Q: What does DFT-PBEsol give for RbPt$_2$Se$_3$ (#166)?
A: The conventional cell volume (hexagonal axes, 36 atoms) is 956.1 Å³.

Task: estimate the AM05 result for Pb$_2$InSbO$_6$ (#123).
Answer: conventional cell volume 138.1 Å³ and number of formula units Z 1

Q: What does DFT-r2SCAN give for CuTe (#194)?
A: The conventional cell volume is 82.00 Å³ and the number of atoms in the cell is 4.

Q: What does HISS give for Co$_2$CdGe$_2$ (#12)?
A: The conventional cell volume (Z = 2) is 142.7 Å³.

Q: What does SCAN0 give for Mg$_4$SSe$_2$Te (#121)?
A: The conventional cell volume (16 atoms) is 423.7 Å³.

Task: estimate the DFT-r2SCAN result for Hf$_6$MoPd (#139).
Answer: conventional cell volume (16 atoms) 321.6 Å³

Q: What does r2SCAN+rVV10 give for Na$_2$ScNpTe$_4$ (#10)?
A: The conventional cell volume is 245.0 Å³ and the number of atoms in the cell is 8.

Task: estimate the DFT-PBEsol result for UPtGa$_5$ (#123).
Answer: conventional cell volume (Z = 1) 123.9 Å³

Task: estimate the rVV10 result for Nb$_2$Pt$_2$S$_6$TeSe (#8).
Answer: conventional cell volume (24 atoms) 506.4 Å³

Task: estimate the PET-MAD-S 1.6 (machine-learned potential) result for Y2VAsO8 (I-4).
Answer: conventional cell volume 281.9 Å³ and number of atoms in the cell 24

Q: What does DFT-r2SCAN give for Sc$_2$BiTe (#57)?
A: The conventional cell volume is 428.2 Å³ and the number of formula units Z is 4.

Q: What does DFT-PBE give for SrRuNO$_2$ (#123)?
A: The conventional cell volume (Z = 1) is 62.26 Å³.

Task: estimate the DFT-PBE result for ZrGe$_3$O$_8$ (#21).
Answer: conventional cell volume 288.0 Å³, number of atoms in the cell 24 and volume per atom 12.00 Å³

Q: What does PET-MAD-S 1.6 (machine-learned potential) give for PbCdSe2 (P4/nmm)?
A: The conventional cell volume is 211.7 Å³, the number of formula units Z is 2 and the volume per atom is 26.46 Å³.

Q: What does DFT-r2SCAN give for Mo$_3$Cu (#223)?
A: The conventional cell volume (Z = 2) is 117.2 Å³ and the volume per atom is 14.65 Å³.

Q: What does DFT-PBEsol give for CaLaCu$_2$Si$_4$ (#38)?
A: The conventional cell volume is 283.0 Å³ and the number of formula units Z is 2.

Task: estimate the DFT-r2SCAN result for Ti$_3$InB$_4$ (#47).
Answer: conventional cell volume (Z = 1) 88.07 Å³

Task: estimate the DFT-r2SCAN result for CuAuIn$_4$ (#123).
Answer: conventional cell volume (6 atoms) 133.7 Å³

Q: What does r2SCAN+rVV10 give for Li4Si7O16 (Fmm2)?
A: The conventional cell volume (216 atoms) is 2955 Å³ and the volume per atom is 13.68 Å³.

Q: What does DFT-PBEsol give for MnP-type NiGe?
A: The conventional cell volume (8 atoms) is 105.0 Å³ and the volume per atom is 13.12 Å³.

Task: estimate the MACE-MPA-0 (machine-learned potential) result for GaSc2N3 (P3m1).
Answer: conventional cell volume 153.4 Å³ and number of atoms in the cell 12

Task: estimate the DFT-PBE result for Tb$_2$CoAl (#185).
Answer: conventional cell volume (24 atoms) 509.0 Å³

Q: What does DFT-PBEsol give for C15 ZrCo$_2$?
A: The conventional cell volume (24 atoms) is 314.8 Å³.

Q: What does MACE-MPA-0 (machine-learned potential) give for La$_2$Ni$_3$Ge (#187)?
A: The conventional cell volume (Z = 1) is 122.1 Å³ and the volume per atom is 20.35 Å³.

Q: What does DFT-HSE06 give for BaAl$_2$O(BO$_3$)$_2$ (#155)?
A: The conventional cell volume (hexagonal axes) is 535.7 Å³, the number of formula units Z is 3 and the volume per atom is 14.88 Å³.

Task: estimate the DFT-r2SCAN result for Ca4GeN4 (C2/c).
Answer: conventional cell volume 556.9 Å³, number of atoms in the cell 36 and volume per atom 15.47 Å³

Q: What does DFT-r2SCAN give for CuSe (#186)?
A: The conventional cell volume is 80.40 Å³, the number of formula units Z is 2 and the volume per atom is 20.10 Å³.

Task: estimate the PET-OMAD-S (machine-learned potential) result for GaAlAsBi (#156).
Answer: conventional cell volume 216.4 Å³ and number of atoms in the cell 8

Task: estimate the DFT-PBEsol result for AgAl4Si (P4/mmm).
Answer: conventional cell volume 108.8 Å³, number of formula units Z 1 and volume per atom 18.14 Å³

Task: estimate the DFT (LDA) result for AgIn$_3$P$_2$Te$_2$ (#115).
Answer: conventional cell volume 225.9 Å³ and number of formula units Z 1

Q: What does vdW-DF-cx give for Ga2AlN3 (P3m1)?
A: The conventional cell volume is 67.84 Å³ and the number of formula units Z is 1.

Task: estimate the SevenNet-l3i5 (machine-learned potential) result for HgZnSeTe (#25).
Answer: conventional cell volume 119.9 Å³ and number of atoms in the cell 4